Computed values

KTbGeS₄ (P2₁) by r²SCAN+rVV10 and r²SCAN -> elastic stiffness constant C46 0.4 GPa
AsSeS (C2/m) by r²SCAN+rVV10 -> B/G 1.96, vl 3.32 km s⁻¹, transverse speed of sound 1.83 km s⁻¹, mean sound velocity vm 2.04 km s⁻¹, ΘD 214 K, minimum lattice thermal conductivity 0.48 W/m-K
TiWN₃ (C2/c) by r²SCAN -> D_calc 8.30 g/cc, cohesive energy (E_coh) 6.36 eV/atom, D(EF) 0.04 per eV per atom
Ta6Si5 (Ibam) by r²SCAN -> color coordinate L* 75, a* 3, CIELAB b* 0.00, chroma in the CIE L*a*b* colour space 3
VAu₄ (C2/m), under +3.6% shear between [010] and [100] by r²SCAN -> net magnetic moment μ 0.00 μ_B/atom; vs lab value: unstrained VAu4 (Ni4Mo type, I4/m): saturation moment per atom = 0.184 μB
chalcopyrite BeGeAs₂, aluminum replacing beryllium, at the chemical potential limit most favorable to the defect by r²SCAN with HSE06 band edges -> energy of defect formation with the Fermi level at the gap centre 0.59 eV
AgZn₃Ga₁₂ (C2/m) by r²SCAN -> cell volume per atom 17.6 A^3/atom
amorphous SiO2, Mn on Si's site, mean over sites by HSE06 (remark: this method missed its lab check; a learned potential made the glass; HSE06 spreads holes too much in silica; often inside a band) -> ε_vert(0→+1) − E_VBM -0.05 eV, vertical trap depth below the conduction band edge for q = 0 → +1 7.54 eV, ε_vert(-1→-2) − E_VBM 7.86 eV, vertical trap depth below the conduction band edge for q = -1 → -2 -0.36 eV